Simulation summary

## HoIrSi$_2$ in Cmcm
r²SCAN results
G-modulus: 44 GPa
elastic modulus: 121 GPa

## SrCu4Al8 in I4/mmm
r²SCAN results
G-modulus: 72.6 GPa
elastic modulus: 176 GPa
Poisson's ratio (μ): 0.21
ρ$_{calc}$: 4.59 g/cc
bulk modulus: 100 GPa
universal anisotropy index A^U: 0.01